Compound, Symmetry, Functional, Energy of formation of a 5 nm nanocrystal based on surface slabs optimised with an ML potential instead of DFT [eV atom⁻¹]
Ni7Co12Li2, "P3m1, #156", "r2SCAN, with faces that a learned potential relaxed and DFT didn't", 0.180
Cu19Sr2Li9, "P-3m1, #164", "r2SCAN+rVV10, with faces that a learned potential relaxed and DFT didn't", 0.120
SnMgK2Se2S2, "P-421m, #113", "PBEsol, with faces that a learned potential relaxed and DFT didn't", -0.928